DFT results

monoclinic AcCsO₆Te₂ (C2/c); r²SCAN; field gradient Vzz (Te) -42.0 ×10²¹ V/m²; field gradient's asymmetry (Te) 0.29
CaSeO4 (Cmce); r²SCAN; field gradient Vzz (Ca) 1.47 ×10²¹ V/m²; field gradient's asymmetry (Ca) 0.37; quadrupole coupling size (Ca) 1.45 MHz; highest NQR line (Ca) 0.306 MHz; field gradient Vzz (Se) -0.87 ×10²¹ V/m²; field gradient's asymmetry (Se) 0.08
K2CdTe2 (Ibam); r²SCAN+rVV10; field gradient Vzz (Te) -23.5 ×10²¹ V/m²; field gradient's asymmetry (Te) 0.17
triclinic NaAt·2H₂O (P1̄); r²SCAN+rVV10; field gradient Vzz (Na) -0.86 ×10²¹ V/m²; field gradient's asymmetry (Na) 0.19; quadrupole coupling size (Na) 2.17 MHz; highest NQR line (Na) 1.09 MHz; field gradient Vzz (At) 8.31 ×10²¹ V/m²; field gradient's asymmetry (At) 0.71